DFT-r2SCAN run on monoclinic Tl₂Cr₃S₆ (C2/m, #12) finished: net magnetic moment = 0.75 μB per atom
BLYP run on CoCu2O3 (Cmmm) (remark: not the ground state) finished: net magnetic moment = 0.49 μB per atom
DFT-r2SCAN run on Nb6FeIr (Pm-3) finished: net magnetic moment = 0.00 μB per atom
DFT-r2SCAN run on orthorhombic Ba₃Ga₃Si (Imm2, #44) (remark: the magnetic order is undecided) finished: net magnetic moment = 0.09 μB per atom
r2SCAN+rVV10 run on AcAlI (P-3m1) finished: net magnetic moment = 0.08 μB per atom
DFT-r2SCAN run on PrAu9Zn3 (C2/m) (remark: 4f moments left out) finished: net magnetic moment = 0.00 μB per atom
DFT-r2SCAN run on monoclinic CdBe₂Se₃ (Cc, #9) finished: net magnetic moment = 0.00 μB per atom
DFT-r2SCAN run on tetragonal Mn₂Co₃Ni₅ (P4/mmm, #123) finished: net magnetic moment = 1.58 μB per atom
DFT-r2SCAN run on tetragonal Co₂FeSi (P4/mmm, #123) finished: net magnetic moment = 1.45 μB per atom [measured: Co2FeSi (phase not stated): saturation moment per atom 1.5 μB (bulk sample)]
DFT-r2SCAN run on monoclinic ZrNb₅Ru₆ (P2/m, #10) finished: net magnetic moment = 0.00 μB per atom
DFT-r2SCAN run on tetragonal SrNiZn₂Ga (P4/mmm, #123) finished: net magnetic moment = 0.04 μB per atom
DFT-r2SCAN run on monoclinic CaFeGe₂O₆ (C2/c, #15) finished: net magnetic moment = 0.40 μB per atom
DFT-r2SCAN run on orthorhombic Sc₅As₂S (Pnma, #62) finished: net magnetic moment = 0.00 μB per atom
DFT-r2SCAN run on tetragonal FeRh₅Pt₄ (P4/mmm, #123) finished: net magnetic moment = 0.00 μB per atom
r2SCAN+U run on rhombohedral CeAc₃O₆ (R3̄, #148) finished: net magnetic moment = 0.10 μB per atom
r2SCAN+U+rVV10 run on rhombohedral Mn₃GeCl₈ (R3̄m, #166) finished: net magnetic moment = 0.00 μB per atom
DFT-r2SCAN run on tetragonal CeGdPt₆ (P4/mmm, #123) finished: net magnetic moment = 0.00 μB per atom
DFT-PBEsol run on tetragonal KCoF₃ (P4/mmm, #123), +1.5% uniaxial strain along [001] finished: net magnetic moment = 0.00 μB per atom
r2SCAN+rVV10 run on trigonal RbInPaCl₆ (P3̄1c, #163) finished: net magnetic moment = 0.11 μB per atom
DFT-r2SCAN run on orthorhombic CaEuO(BO₃) (Pnma, #62) finished: net magnetic moment = 0.86 μB per atom
DFT-PBEsol run on cubic Ca₄MgCo (F4̄3m, #216) finished: net magnetic moment = 0.00 μB per atom
r2SCAN+rVV10 run on NaRuCl6 (R-3m) finished: net magnetic moment = 0.00 μB per atom
DFT-r2SCAN run on monoclinic Ba₂Y₂(CN₂)₅ (C2/m, #12) finished: net magnetic moment = 0.00 μB per atom
DFT-r2SCAN run on tetragonal LaMnNiP₂ (I4̄m2, #119) finished: net magnetic moment = 0.79 μB per atom